Crystal  Space group  Case  Method  Remark  Result
RuPt5Pd4  P4/mmm  (110) surface, 7.7 Å film  HSE06  -  WF 5.37 eV
Ba2AgUO6  C2/m  -  r²SCAN shifted to the HSE06 gap  -  refractive index extrapolated to infinite wavelength 2.39; clamped-ion dielectric permittivity ε(∞) 5.70; birefringence in the long-wavelength limit 0.477; Δn(589 nm) 1.373; absorption threshold for vertical transitions at α = 1 μm⁻¹ 1.89 eV
Al2SSe2  Cc  -1% uniaxial strain along [001]  r²SCAN  -  conduction-band effective mass 0.27 mₑ
RhNi3  I4/mmm  on the lattice of CoNi3  r²SCAN  -  computed band-gap energy 0.00 eV
Na2Ru(NO)(NO2)4(OH)·2H2O  C2/m  -  HSE06  -  computed band-gap energy 3.52 eV
CaZn(AsO4)F  C2/c  n-type carriers  r²SCAN + SOC  -  thermopower S with 1e+18 carriers/cm³ at 900 K -528 μV/K; thermopower S with 1e+19 carriers/cm³ at 900 K -331 μV/K; thermopower S with 1e+20 carriers/cm³ at 900 K -151 μV/K
La3Fe4Ga4  I-43m  -  r²SCAN  -  elastic constant C11 128 GPa; elastic constant C12 48.0 GPa; elastic constant C44 34.7 GPa
Ti2RuNiBi2  I-42d  -  LC-ωPBE  -  C33 274.2 GPa; C44 66.08 GPa; ν_VRH 0.316; longitudinal sound velocity vl (polycrystalline) 5.063 km s⁻¹; vt (polycrystal) 2.625 km s⁻¹; ΘD (elastic) 332.0 K
LuSnSbTe4  R3m  -  r²SCAN+rVV10  -  computed smallest valence-to-conduction band gap at the same k-point 0.579 eV
M'-type YTaO4  -  +3.6% shear strain between [100] and [010]  r²SCAN  -  E_strained − E_unstrained 3.679 meV atom⁻¹; τ 2.660 GPa
WMoRu4Ir2  Amm2  -  r²SCAN  -  computed band-gap energy 0.00 eV
Ra2TeSe  R-3m  -  HSE06  -  computed min. direct gap 2.85 eV; computed band-gap energy (incl. SOC) 2.36 eV; computed smallest direct gap including spin–orbit coupling (SOC) 2.55 eV
Ta2Se  P4/nmm  at 300 K  r²SCAN+rVV10  -  median speed of the phonons responsible for heat conduction along the easiest heat-flow direction 1.5 km s⁻¹; median lifetime of heat-carrying phonons along the direction of highest thermal conductivity 14 ps
Ba2TaSnO6  Fm-3m  -  SCAN+rVV10  -  density of states within about 0.2 eV of the Fermi energy 0.189 states/eV per atom
LaSbF8  P21/m  -  r²SCAN  -  elastic constant C46 -0.4 GPa
KIrZnH6  P312  -  r²SCAN shifted to the HSE06 gap + SOC  -  absorption threshold for vertical transitions at α = 1 μm⁻¹ 4.26 eV; computed absorption onset relative to the band gap 0.67 eV; absorption threshold for vertical transitions at α = 10 μm⁻¹ 5.12 eV; coefficient of direct absorption for 589 nm light 0.00 per μm; photovoltaic efficiency limit of a 0.5 μm film from direct optical transitions 0.0 %
Sc2Zr5Al  Amm2  -  r²SCAN  -  plasma frequency ωp 2.02 eV; vF,rms 1.82 ×10⁵ m/s; ρ0λ product 24.1 ×10⁻¹⁶ Ω m²; lowest Drude plasma frequency 1.93 eV; max. plasma freq. 2.10 eV; resistivity–mean free path product along the best axis 23.0 ×10⁻¹⁶ Ω m²
Ca2BiO2(AsO4)  Cmc21  Bi on Ca's site  r²SCAN with HSE06 band edges  further charges may be stable  (+1/-1) defect level above the top of the valence band 3.14 eV; (+1/-1) defect level below the bottom of the conduction band 1.39 eV
X2-Sc2SiO5  -  -  GW (G0W0@r²SCAN)  -  computed min. direct gap 7.52 eV; quasiparticle renormalization factor Z at the VBM 0.77; renormalisation factor Z at the conduction-band minimum 0.79
CaMnTi(PO4)3  Cc  -  HSE06  -  computed band-gap energy 2.67 eV
VW2Ir9  P4/mmm  -  r²SCAN  -  average net Bader charge per V atom 1.38 e; average net Bader charge per W atom 1.36 e; average net Bader charge per Ir atom -0.45 e
δ-NbN(100)/CuGaO2(01-12) stack  -  -  r²SCAN+rVV10 with HSE06 band edges  this method failed a lab check: a barrier's change between two metals on one substrate  n-SBH 0.62 eV; p-SBH 1.82 eV
MgAg2In  Fm-3m  neutral Mg vacancy, Mg-rich  r²SCAN  -  formation energy without structural relaxation 0.94 eV; variation of the total magnetic moment 0.0 Bohr magnetons
YSc2Ga2N5  R3m  on the lattice of YSc2In2N5  PBEsol  -  directionally averaged hole effective mass (harmonic mean) 0.599 mₑ
BaGa4O7  Pmn21  substitutional Pb on the Ga site (site 2 of 2), 1 in 16  PBEsol  -  substitution energy E_sub 3.55 eV
orthorhombic La2TiO5  -  -  r²SCAN  -  electron effective mass along b 1.6 mₑ; electron effective mass along c 2.4 mₑ
YMg3Rh8  R3m  -  r²SCAN  -  bare conduction-electron plasma energy Ep 4.75 eV; minimum Drude plasma frequency over polarization directions 4.59 eV; lowest plasmon energy 9.41 eV; plasmonic FOM (−Re ε/Im ε) at 633 nm 0.72; solar absorptivity of the opaque material 29 %; daylight transmittance of a 10 nm film 19 %
Rb2MgSnCl6  Fm-3m  -  HSE06  -  computed band-gap energy 3.86 eV
C8H7F3O  P212121  -  r²SCAN+rVV10  -  E_hull 229 meV atom⁻¹; E_coh 4.92 eV atom⁻¹; density ρ 1.58 g/cm³
Ba3Fe2SnO9  P4/mmm  substitutional Zn on the Fe site, 1 in 4  PBEsol  doubtful  spin polarization P close to the Fermi level 4.59 %
Hg3ZnS4  R3m  -  PBEsol+D3(BJ)  -  frequency of the lowest Γ-point optical mode (negative values denote imaginary frequencies) 19.08 1/cm
La2GaCoO6  R-3  -  r²SCAN-L  doubtful: the cell isn't fully relaxed  cell volume per atom 11.4 Å³/atom